DFT results

Cu2 O15 V6 (space group P-1) by r²SCAN+U -> distance to the convex hull 15 meV atom⁻¹, DOS at the Fermi level 0.14 per eV per atom, band-structure Sommerfeld coefficient γ_band 7.4 mJ/(mol K²), density ρ 4.19 g/cm3